{"formula": "weberite-type Ag₂Te₂O₇", "case": "holes in the valence band", "xc": "r2SCAN with spin–orbit coupling", "remark": "The undoped crystal's own electrons and holes change the coefficient by 10 μV/K or more up to 10²¹ per cm³ at 300 K, up to 10²¹ at 600 K and up to 10²¹ at 900 K, and the second set's often at heavier doping and lower temperature too. Those values, of which some even have their sign reversed, hang on the overlap, and on giving electrons and holes the same relaxation time. r2SCAN can close a real gap. HSE06 gives these bands a gap of 0.65 eV; The holes are so heavy that they may hop rather than move in bands, which the calculation assumes", "S (900 K, doping 1e+18 cm⁻³) [uV/K]": -88, "S (900 K, doping 1e+19 cm⁻³) [uV/K]": -88, "S (900 K, doping 1e+20 cm⁻³) [uV/K]": -88, "S (900 K, doping 1e+21 cm⁻³) [uV/K]": -70}
{"formula": "As₂Se₂S", "sg": "R3m", "case": "CB electrons", "xc": "r2SCAN with spin–orbit coupling", "remark": "The undoped crystal's own electrons and holes change the coefficient by 10 μV/K or more up to 10¹⁹ per cm³ at 900 K, and the second set's often at heavier doping and lower temperature too. Those values hang on the gap, and on giving electrons and holes the same relaxation time. r2SCAN usually makes a gap too narrow. HSE06 gives these bands a gap of 0.97 eV", "S (900 K, doping 1e+18 cm⁻³) [uV/K]": -209, "S (900 K, doping 1e+19 cm⁻³) [uV/K]": -420, "S (900 K, doping 1e+20 cm⁻³) [uV/K]": -272, "S (900 K, doping 1e+21 cm⁻³) [uV/K]": -142}